Compound, Space group, Case, observed, Theory, Remark, Result
CuO2V, "C2/m, no. 12", -, -, HSE06, with a line 71% as strong at 372 cm⁻¹, position of the strongest Raman peak (HSE06) 352 cm-1
CsF5KMoO, "Imm2, no. 44", "+2% biaxial strain in the (010) plane, other dimensions held", -, PBEsol, -, "largest local magnetic moment (spin contribution) 0.851 μ_B; elastic strain energy -0.121 meV/atom; average in-plane normal stress (+ tensile, − compressive) 0.410 GPa"
CSnTiV, "P-3m1, no. 164", -, -, r2SCAN, -, bulk modulus 150 GPa
Al2S2Se, "C2/m, no. 12", -, -, r²SCAN+rVV10, -, bulk modulus (K) 23.5 GPa
GaIr3, "Imm2, no. 44", -, -, r2SCAN, -, density of states at the Fermi level with spin-orbit coupling 0.75 per eV per atom
AlNb2Rh2Sb, "I-42d, no. 122", -, -, HSE06, -, calculated smallest direct gap 0.762 eV; Hill-averaged shear modulus GH 79.40 GPa; Hill Young's modulus EH 207.7 GPa; elastic constant C11 274.9 GPa; elastic constant C12 134.6 GPa; elastic constant C13 132.6 GPa
HgGa4Sb4Se, R3m, -, -, r²SCAN+rVV10, -, shortest Ga–Se bond length 2.42 angstrom; shortest Ga–Sb bond length 2.64 angstrom; shortest Hg–Sb bond length 2.72 angstrom
Rh7Si6Zr4, "Im-3m, no. 229", -, -, r2SCAN, -, main component Vzz of the EFG tensor at Zr 17.0 ×10²¹ V/m²; EFG asymmetry (Zr) 0.00; unsigned quadrupole coupling constant (QCC) of Zr 72.3 MHz; highest nuclear quadrupole resonance frequency of zirconium 21.7 MHz; main component Vzz of the EFG tensor at Si 1.54 ×10²¹ V/m²; EFG asymmetry (Si) 0.00
Mg2PPd6, "Immm, no. 71", -, -, r2SCAN, -, "avg. imaginary dielectric constant from band-to-band transitions (800–2500 nm) 41.7; volume-normalized absorption cross-section of a small spherical particle in water, averaged over λ = 700–1350 nm 5.1 μm² per μm³; volume-normalized absorption cross-section of a small spherical particle in water, averaged over λ = 400–700 nm 23.5 μm² per μm³"
Ca3MgO16Te4, "P2, no. 3", -, -, r2SCAN, -, calculated minimum direct band gap 3.02 eV
Er2O2S, "P-3m1, no. 164", at 600 K, -, r2SCAN, -, phonon thermal conductivity along the a axis 8.2 W/m-K; lattice thermal conductivity along the b axis 8.2 W/m-K; LTC along the c-axis 5.5 W/m-K
SrRuTeO6, P312, at 600 K, -, r2SCAN, -, lattice heat conductivity 2.6 W/m-K; monoisotopic lattice thermal conductivity 2.6 W/m-K; lattice thermal conductivity κL for 100 nm grains 2.2 W/m-K; lattice contribution to the thermal diffusivity 0.96 mm²/s; constant-volume heat capacity 2.70 MJ/(m³ K); mode-heat-capacity-weighted average anharmonic linewidth as a percentage of frequency 5.4
LaPtCu4, P-6m2, -, -, PBEsol, -, E_form -0.34 eV atom⁻¹
ClDyO3Se, "Pnma, no. 62", -, -, r2SCAN, -, stiffness coefficient c11 37.8 GPa; stiffness coefficient c12 12.3 GPa; stiffness coefficient c13 39.2 GPa; stiffness coefficient c22 173 GPa; stiffness coefficient c23 27.3 GPa; stiffness coefficient c33 118 GPa
β-NaFeO2-type CdGeN2(110) surface, -, "top layer CdN, then Cd, from the bulk band edges", -, r2SCAN, -, surface ionisation energy 5.43 eV
C10H12Br4O, "P2_1, no. 4", -, -, r²SCAN+rVV10, -, average C Bader charge 0.05 e; average H Bader charge 0.08 e; average O Bader charge -1.18 e; average Br Bader charge -0.06 e
CaRh2B2, Fddd, -, -, HSE06 + SOC, -, Seebeck coefficient S of the undoped material at 300 K 3 uV/K; Seebeck coefficient S of the undoped material at 600 K 7 uV/K; Seebeck coefficient S of the undoped material at 900 K 13 uV/K
Sc10In3Bi3, P-62m, -, -, r2SCAN, -, volume per atom 24.1 A^3/atom
I2Zn, "P-4m2, no. 115", -, I2Zn (I41/acd): band gap = 4.75 eV, r2SCAN, -, calculated minimum direct band gap 2.90 eV
Cl6KSrU, "P-31c, no. 163", -, -, r²SCAN+U, -, Cl 3p-band center vs. VBM (occupied states) -4.04 eV
wurtzite CdO, "P6_3mc, no. 186", -, "CdO (Fm-3m): optical gap = 2.1 eV (mostly optical data, may exceed electronic gap)", HSE06, -, calculated VBM–CBM gap 1.11 eV
CuO2Rb3, "P2_1/c, no. 14", -, -, r2SCAN, -, energy above the hull (EAH) 0.0 meV/atom; cohesive energy per atom 3.11 eV atom⁻¹; mass density 4.12 g/cm³
Pm-3m CoGa(111) on top of P2/c GdTaO4(010), -, -, -, r²SCAN+rVV10, -, shortest nearest-neighbor distance across the interface 1.89 angstrom; interface dipole 0.513 eV
Ni(111)/CaZrO3(001) stack, -, -, -, r²SCAN+rVV10, this method failed a lab check: a work of adhesion's change between two substrates, interface separation energy 1.46 J/m²; interfacial work of adhesion (bounded above by 2γ of the metal) 1.46 J/m²; Young's contact angle 114 °